Simulation summary

Rh5TiP in No. 123; r²SCAN; unscreened Drude plasma frequency ħω_p: 4.83 eV; lowest of the three principal unscreened plasma energies: 4.70 eV; energy of the lowest-lying plasmon: 23.23 eV; percentage of solar radiation absorbed by an opaque slab: 39 %; light transmittance τv of a 10 nm layer: 15 %; spectral width of the hyperbolic regime: 0.00 eV
GaPdBa in No. 57; r²SCAN; unscreened Drude plasma frequency ħω_p: 2.92 eV; lowest of the three principal unscreened plasma energies: 1.55 eV; energy of the lowest-lying plasmon: 10.26 eV; plasmonic quality factor −ε1/ε2 at 633 nm: 0.27; percentage of solar radiation absorbed by an opaque slab: 44 %; light transmittance τv of a 10 nm layer: 29 %
Sn5Al2Sr5 in No. 12; r²SCAN; unscreened Drude plasma frequency ħω_p: 2.34 eV; lowest of the three principal unscreened plasma energies: 1.05 eV; energy of the lowest-lying plasmon: 11.64 eV; percentage of solar radiation absorbed by an opaque slab: 49 %; light transmittance τv of a 10 nm layer: 29 %; spectral width of the hyperbolic regime: 0.32 eV
SrFe4P12 in Im-3; r²SCAN; unscreened Drude plasma frequency ħω_p: 1.37 eV; energy of the lowest-lying plasmon: 19.44 eV; percentage of solar radiation absorbed by an opaque slab: 59 %; light transmittance τv of a 10 nm layer: 31 %; mean imaginary part of the interband dielectric function from 800 to 2500 nm: 9.5
GaHf3N2 in P63/mmc; r²SCAN; unscreened Drude plasma frequency ħω_p: 3.18 eV; lowest of the three principal unscreened plasma energies: 2.99 eV; energy of the lowest-lying plasmon: 15.81 eV; plasmonic quality factor −ε1/ε2 at 633 nm: 0.10; percentage of solar radiation absorbed by an opaque slab: 40 %; light transmittance τv of a 10 nm layer: 18 %
NiPS in P213; r²SCAN; unscreened Drude plasma frequency ħω_p: 2.89 eV; energy of the lowest-lying plasmon: 22.16 eV; percentage of solar radiation absorbed by an opaque slab: 52 %; light transmittance τv of a 10 nm layer: 29 %; mean imaginary part of the interband dielectric function from 800 to 2500 nm: 27
Ag4Te in No. 87; r²SCAN; unscreened Drude plasma frequency ħω_p: 3.43 eV; lowest of the three principal unscreened plasma energies: 2.91 eV; energy of the lowest-lying plasmon: 10.48 eV; percentage of solar radiation absorbed by an opaque slab: 45 %; light transmittance τv of a 10 nm layer: 22 %; spectral width of the hyperbolic regime: 0.00 eV
PdCa5 in No. 51; r²SCAN; unscreened Drude plasma frequency ħω_p: 2.80 eV; lowest of the three principal unscreened plasma energies: 2.75 eV; energy of the lowest-lying plasmon: 8.65 eV; plasmonic quality factor −ε1/ε2 at 633 nm: 1.7; percentage of solar radiation absorbed by an opaque slab: 29 %; light transmittance τv of a 10 nm layer: 61 %
Ni2CuZn5 in I4/mmm; r²SCAN; unscreened Drude plasma frequency ħω_p: 7.19 eV; lowest of the three principal unscreened plasma energies: 6.98 eV; energy of the lowest-lying plasmon: 13.42 eV; plasmonic quality factor −ε1/ε2 at 633 nm: 0.06; percentage of solar radiation absorbed by an opaque slab: 31 %; light transmittance τv of a 10 nm layer: 33 %
Ta2AuZn in Cmm2; r²SCAN; unscreened Drude plasma frequency ħω_p: 5.38 eV; lowest of the three principal unscreened plasma energies: 4.49 eV; energy of the lowest-lying plasmon: 16.24 eV; plasmonic quality factor −ε1/ε2 at 633 nm: 0.23; percentage of solar radiation absorbed by an opaque slab: 37 %; light transmittance τv of a 10 nm layer: 24 %
In5Pt in No. 140; r²SCAN; unscreened Drude plasma frequency ħω_p: 4.35 eV; lowest of the three principal unscreened plasma energies: 3.28 eV; energy of the lowest-lying plasmon: 12.36 eV; plasmonic quality factor −ε1/ε2 at 633 nm: 0.52; percentage of solar radiation absorbed by an opaque slab: 28 %; light transmittance τv of a 10 nm layer: 11 %
SrAuZn2Si in I4mm; r²SCAN; unscreened Drude plasma frequency ħω_p: 5.52 eV; lowest of the three principal unscreened plasma energies: 4.89 eV; energy of the lowest-lying plasmon: 12.40 eV; percentage of solar radiation absorbed by an opaque slab: 44 %; light transmittance τv of a 10 nm layer: 21 %; spectral width of the hyperbolic regime: 0.00 eV
Y2FeAgC in P4/mmm; r²SCAN; unscreened Drude plasma frequency ħω_p: 2.85 eV; energy of the lowest-lying plasmon: 13.63 eV; percentage of solar radiation absorbed by an opaque slab: 50 %; light transmittance τv of a 10 nm layer: 30 %; spectral width of the hyperbolic regime: 0.00 eV; mean imaginary part of the interband dielectric function from 800 to 2500 nm: 22
Fe4Co in I4/m; r²SCAN; unscreened Drude plasma frequency ħω_p: 6.26 eV; lowest of the three principal unscreened plasma energies: 6.19 eV; energy of the lowest-lying plasmon: 7.03 eV; plasmonic quality factor −ε1/ε2 at 633 nm: 0.10; percentage of solar radiation absorbed by an opaque slab: 38 %; light transmittance τv of a 10 nm layer: 25 %
Zn9Ca3Ge2 in No. 71; r²SCAN; unscreened Drude plasma frequency ħω_p: 4.63 eV; lowest of the three principal unscreened plasma energies: 3.92 eV; energy of the lowest-lying plasmon: 13.01 eV; plasmonic quality factor −ε1/ε2 at 633 nm: 0.48; percentage of solar radiation absorbed by an opaque slab: 31 %; light transmittance τv of a 10 nm layer: 21 %
Zr4NS in No. 109; r²SCAN; unscreened Drude plasma frequency ħω_p: 3.41 eV; lowest of the three principal unscreened plasma energies: 2.86 eV; energy of the lowest-lying plasmon: 17.20 eV; percentage of solar radiation absorbed by an opaque slab: 46 %; light transmittance τv of a 10 nm layer: 24 %; spectral width of the hyperbolic regime: 0.00 eV
YRh8P2 in C2/m; r²SCAN; unscreened Drude plasma frequency ħω_p: 3.52 eV; lowest of the three principal unscreened plasma energies: 2.45 eV; energy of the lowest-lying plasmon: 19.02 eV; plasmonic quality factor −ε1/ε2 at 633 nm: 0.42; percentage of solar radiation absorbed by an opaque slab: 31 %; light transmittance τv of a 10 nm layer: 17 %
PtTaSi in No. 62; r²SCAN; unscreened Drude plasma frequency ħω_p: 3.02 eV; lowest of the three principal unscreened plasma energies: 2.90 eV; energy of the lowest-lying plasmon: 21.89 eV; percentage of solar radiation absorbed by an opaque slab: 49 %; light transmittance τv of a 10 nm layer: 25 %; spectral width of the hyperbolic regime: 0.00 eV
Ga7AuSr2 in No. 99; r²SCAN; unscreened Drude plasma frequency ħω_p: 4.87 eV; lowest of the three principal unscreened plasma energies: 3.41 eV; energy of the lowest-lying plasmon: 13.27 eV; plasmonic quality factor −ε1/ε2 at 633 nm: 0.13; percentage of solar radiation absorbed by an opaque slab: 37 %; light transmittance τv of a 10 nm layer: 20 %
IrMg2Si2 in No. 127; r²SCAN; unscreened Drude plasma frequency ħω_p: 3.99 eV; lowest of the three principal unscreened plasma energies: 3.48 eV; energy of the lowest-lying plasmon: 16.88 eV; threshold photon energy ħω_ib for interband absorption: 0.76 eV; percentage of solar radiation absorbed by an opaque slab: 56 %; light transmittance τv of a 10 nm layer: 32 %
CuNiCa2N in No. 123; r²SCAN; unscreened Drude plasma frequency ħω_p: 3.23 eV; lowest of the three principal unscreened plasma energies: 2.59 eV; energy of the lowest-lying plasmon: 6.49 eV; percentage of solar radiation absorbed by an opaque slab: 49 %; light transmittance τv of a 10 nm layer: 34 %; spectral width of the hyperbolic regime: 0.00 eV
SrCd2 in Imma; r²SCAN; unscreened Drude plasma frequency ħω_p: 3.81 eV; lowest of the three principal unscreened plasma energies: 3.44 eV; energy of the lowest-lying plasmon: 8.20 eV; plasmonic quality factor −ε1/ε2 at 633 nm: 0.76; percentage of solar radiation absorbed by an opaque slab: 34 %; light transmittance τv of a 10 nm layer: 32 %
In3Cu2Sr2 in No. 12; r²SCAN; unscreened Drude plasma frequency ħω_p: 4.34 eV; lowest of the three principal unscreened plasma energies: 3.49 eV; energy of the lowest-lying plasmon: 10.61 eV; plasmonic quality factor −ε1/ε2 at 633 nm: 0.71; percentage of solar radiation absorbed by an opaque slab: 37 %; light transmittance τv of a 10 nm layer: 32 %
Pt2ErSi2 in No. 139; r²SCAN; unscreened Drude plasma frequency ħω_p: 5.22 eV; lowest of the three principal unscreened plasma energies: 4.81 eV; energy of the lowest-lying plasmon: 16.95 eV; plasmonic quality factor −ε1/ε2 at 633 nm: 0.28; percentage of solar radiation absorbed by an opaque slab: 41 %; light transmittance τv of a 10 nm layer: 34 %